Calculated properties

* Er1 Ir6 Ta1 [P4/mmm], partner: Cu(001), face: (0 0 1): r²SCAN+rVV10 work of adhesion to Cu(001) by r2SCAN+rVV10 4.09 J/m², wetting ratio with Cu(001) by r2SCAN+rVV10 1.00
* Mo1 N3 Y1 [C2/c]: r²SCAN+rVV10 work of adhesion to Cu(001) by r2SCAN+rVV10 2.07 J/m², energy of the interface with Cu(001) by r2SCAN+rVV10 1.47 J/m², wetting ratio with Cu(001) by r2SCAN+rVV10 0.51